Computed values

[r2SCAN+U] Cu3ZnBeO5 in Cm (remark: not an altermagnet): spin polarisation of the current along its most favourable direction = 0.00 %, maximum altermagnetic splitting ΔE_max = 0.00 eV, mean altermagnetic band splitting = 0.000 eV